{"formula": "P63/mmc Mg(10-11) on P-3m1 Sm2O2Se(01-11)", "xc": "r2SCAN+rVV10", "remark": "this method failed a lab check: work of separation", "ideal work of separation [J m⁻²]": 0.686}
{"formula": "MnPt (001) (P4/mmm) grown on Cu₃NbS₄ (100) (P4̄3m)", "xc": "r2SCAN+rVV10", "remark": "this method failed a lab check: work of separation", "ideal work of separation [J m⁻²]": 1.16}
{"formula": "CaF₂ (110) covered by Hf (0001)", "xc": "r2SCAN+rVV10", "remark": "this method failed a lab check: a work of adhesion's change between two substrates", "ideal work of separation [J m⁻²]": 0.89, "min(W_sep, 2γ_metal) [J m⁻²]": 0.89, "contact angle θ [degrees]": 126}
{"formula": "Ti₂N (110) covered by W (110)", "xc": "r2SCAN+rVV10", "ideal work of separation [J m⁻²]": 3.69, "min(W_sep, 2γ_metal) [J m⁻²]": 3.69, "contact angle θ [degrees]": 93, "interfacial distance [Å]": 2.00}
{"formula": "Cmcm YSi(111) on I4/mcm BaTe2(100)", "xc": "r2SCAN+rVV10", "remark": "this method failed a lab check: work of separation", "ideal work of separation [J m⁻²]": 1.30}
{"formula": "Cu (111) (Fm3̄m) grown on Ti₂InN (0001) (P6₃/mmc)", "xc": "r2SCAN+rVV10", "ideal work of separation [J m⁻²]": 4.28, "shortest distance across the interface [Å]": 2.41, "contact potential difference Φ(Cu) − Φ(Ti₂InN) [eV]": 0.0147}
{"formula": "La₂O₃ (0001) covered by Bi (0001)", "xc": "r2SCAN+rVV10", "remark": "this method failed a lab check: a work of adhesion's change between two substrates", "ideal work of separation [J m⁻²]": 0.330, "min(W_sep, 2γ_metal) [J m⁻²]": 0.329, "contact angle θ [degrees]": 86.6}
{"formula": "P63/mmc PdTe(10-10) on P63/mmc BaAgP(10-10)", "xc": "r2SCAN+rVV10", "remark": "this method failed a lab check: work of separation", "ideal work of separation [J m⁻²]": 0.99}